Computed values

With r2SCAN+rVV10, we obtain for KF(100) on Na3PaF8(001) a work of separation of 0.430 J/m², a shortest distance across of 2.12 Å and an interface dipole of 1.03 eV.